According to r²SCAN, the 99Ru nuclear gamma resonance (NGR) spectrum of Nb4RuV [P4/mmm] has an isomer shift at Ru nuclei with respect to a metallic Ru absorber of 0.00 mm/s, a Ru quadrupole coupling constant of -0.41 mm/s, a Vzz(Ru) of -5.26 ×10²¹ V/m² and an asymmetry parameter of the electric field gradient at Ru of 0.00. According to r2SCAN+rVV10, the 99Ru nuclear gamma resonance (NGR) spectrum of Br6RuTl3 [P21/c] has an isomer shift at Ru nuclei with respect to a metallic Ru absorber of -0.72 mm/s, a Ru quadrupole coupling constant of 1.20 mm/s, a Vzz(Ru) of 15.5 ×10²¹ V/m² and an asymmetry parameter of the electric field gradient at Ru of 0.79. According to r²SCAN, the 99Ru nuclear gamma resonance (NGR) spectrum of PtRh6Ru2 [C2/m] has an isomer shift at Ru nuclei with respect to a metallic Ru absorber of -0.13 mm/s, a Ru quadrupole coupling constant of 0.04 mm/s, a Vzz(Ru) of 0.49 ×10²¹ V/m² and an asymmetry parameter of the electric field gradient at Ru of 0.85. According to r²SCAN, the 99Ru Mössbauer spectrum of Rb2NaRuF6 [Fm-3m] has an isomer shift at Ru nuclei with respect to a metallic Ru absorber of -0.75 mm/s, a Ru quadrupole coupling constant of -1.85 mm/s, a Vzz(Ru) of -23.8 ×10²¹ V/m² and an asymmetry parameter of the electric field gradient at Ru of 0.00. According to r²SCAN, the 99Ru nuclear gamma resonance (NGR) spectrum of FeMn6Ru [Cmmm] has an isomer shift at Ru nuclei with respect to a metallic Ru absorber of -0.10 mm/s, a Ru quadrupole coupling constant of -0.03 mm/s, a Vzz(Ru) of -0.33 ×10²¹ V/m² and an asymmetry parameter of the electric field gradient at Ru of 0.75. According to r²SCAN, the 99Ru nuclear gamma resonance (NGR) spectrum of CLaRu2Si [Cmcm] has an isomer shift at Ru nuclei with respect to a metallic Ru absorber of -0.16 mm/s, a Ru quadrupole coupling constant of -0.56 mm/s, a Vzz(Ru) of -7.20 ×10²¹ V/m² and an asymmetry parameter of the electric field gradient at Ru of 0.52. According to r²SCAN, the 99Ru nuclear gamma resonance (NGR) spectrum of Al4AuRuY2 [Amm2] has an isomer shift at Ru nuclei with respect to a metallic Ru absorber of -0.17 mm/s, a Ru quadrupole coupling constant of -0.08 mm/s, a Vzz(Ru) of -1.02 ×10²¹ V/m² and an asymmetry parameter of the electric field gradient at Ru of 0.41. At the r²SCAN level, the 99Ru Mössbauer spectrum of Ni2RuGa3 [P4/mmm] shows an isomer shift at Ru nuclei with respect to a metallic Ru absorber of -0.59 mm/s, a Ru quadrupole coupling constant of 0.21 mm/s, a Vzz(Ru) of 2.74 ×10²¹ V/m² and an asymmetry parameter of the electric field gradient at Ru of 0.00. According to r²SCAN, the 99Ru nuclear gamma resonance (NGR) spectrum of Ga3Ni2RuSc3 [P-62m] has an isomer shift at Ru nuclei with respect to a metallic Ru absorber of -0.34 mm/s, a Ru quadrupole coupling constant of 0.56 mm/s, a Vzz(Ru) of 7.23 ×10²¹ V/m² and an asymmetry parameter of the electric field gradient at Ru of 0.00. According to r²SCAN, the 99Ru nuclear gamma resonance (NGR) spectrum of MnRuTaZr [P4mm] has an isomer shift at Ru nuclei with respect to a metallic Ru absorber of 0.00 mm/s, a Ru quadrupole coupling constant of 0.00 mm/s, a Vzz(Ru) of -0.012 ×10²¹ V/m² and an asymmetry parameter of the electric field gradient at Ru of 0.00. According to r²SCAN, the 99Ru nuclear gamma resonance (NGR) spectrum of MnRuV [I4mm] has an isomer shift at Ru nuclei with respect to a metallic Ru absorber of 0.00 mm/s, a Ru quadrupole coupling constant of -0.15 mm/s, a Vzz(Ru) of -1.96 ×10²¹ V/m² and an asymmetry parameter of the electric field gradient at Ru of 0.00. According to r²SCAN, the 99Ru Mössbauer spectrum of La4RuGe [C2/c] has an isomer shift at Ru nuclei with respect to a metallic Ru absorber of 0.13 mm/s, a Ru quadrupole coupling constant of 1.16 mm/s, a Vzz(Ru) of 15.0 ×10²¹ V/m² and an asymmetry parameter of the electric field gradient at Ru of 0.06. According to r²SCAN, the 99Ru nuclear gamma resonance (NGR) spectrum of CoNbRu2 [P4/mmm] has an isomer shift at Ru nuclei with respect to a metallic Ru absorber of 0.05 mm/s. According to r²SCAN, the 99Ru Mössbauer spectrum of LaScRu [P4/nmm] has an isomer shift at Ru nuclei with respect to a metallic Ru absorber of 0.13 mm/s, a Ru quadrupole coupling constant of 1.21 mm/s, a Vzz(Ru) of 15.6 ×10²¹ V/m² and an asymmetry parameter of the electric field gradient at Ru of 0.00. According to r²SCAN, the 99Ru nuclear gamma resonance (NGR) spectrum of Nb14PdRu [Cmmm] has an isomer shift at Ru nuclei with respect to a metallic Ru absorber of 0.09 mm/s, a Ru quadrupole coupling constant of 0.89 mm/s, a Vzz(Ru) of 11.6 ×10²¹ V/m² and an asymmetry parameter of the electric field gradient at Ru of 0.36. According to r²SCAN, the 99Ru nuclear gamma resonance (NGR) spectrum of Fe2NbRu [F-43m] has an isomer shift at Ru nuclei with respect to a metallic Ru absorber of 0.05 mm/s and a Ru quadrupole coupling constant of 0.00 mm/s.